Calculated properties

Sm3Ni6Ga2 [Im-3m] | DFT-r2SCAN (remark: 4f moments left out) | net spin moment: 0.00 μ_B/atom
Ta6CrFe5 [Cmmm] | DFT-r2SCAN | site-projected magnetic moment of Cr: -0.12 μB
perovskite DyGaO3, at 300 K | DFT-r2SCAN | κ_lat: 7.1 W/mK | lattice thermal conductivity κ_pure of isotopically pure material: 7.2 W/mK | phonon thermal conductivity for a grain size of 100 nm: 4.5 W/mK | lattice thermal diffusivity: 2.4 mm²/s | C_V: 2.97 MJ/(m³ K) | heat-capacity-weighted phonon–phonon linewidth in per cent of frequency: 2.2
CePd2Ge2 [I4/mmm] | DFT-r2SCAN | Ge 4s orbital occupancy per atom: 1.3 | germanium 4s band centre (filled states only, Fermi level at zero): -9.05 eV | Ge 4p orbital occupancy per atom: 2.8 | germanium 4p band centre (filled states only, Fermi level at zero): -3.18 eV
ZrPd [Cmcm], (001) surface | r²SCAN+rVV10 | E_vac − E_F: 4.03 eV
Ru2Co2NiAl5 (11-20) surface [R-3m], 8.2 Å film | DFT-HSE06 | E_vac − E_F: 4.74 eV
Ba2OBr2 [Ibam], hole transport | HSE06 + SOC | Seebeck coefficient α for a doping density of 1e+18/cm³ at 900 K: 811 uV/K | Seebeck coefficient α for a doping density of 1e+19/cm³ at 900 K: 613 uV/K | Seebeck coefficient α for a doping density of 1e+20/cm³ at 900 K: 415 uV/K | Seebeck coefficient α for a doping density of 1e+21/cm³ at 900 K: 220 uV/K
Na4Hf2Ge3O12 [R-3c] | r²SCAN shifted to the HSE06 gap | threshold energy for direct absorption of 1 per micrometer: 6.07 eV | calculated E_onset − E_g: 0.54 eV | threshold energy for direct absorption of 10 per micrometer: 6.68 eV | α at 589 nm (direct transitions only): 0.00 per μm | ideal solar cell efficiency η (thickness L = 0.5 μm, direct absorption): 0.0 %